First-principles data

We ran DFT (r2SCAN) on Sr$_2$Fe$_2$AsO$_3$ (P4/nmm) and found that its unit cell volume (Z = 2) is 247.7 Å³.
We ran PET-OMat-S (machine-learned potential) on cubic trilithium bismuthide and found that its unit cell volume is 304.0 Å³ and its number of atoms in the cell is 16.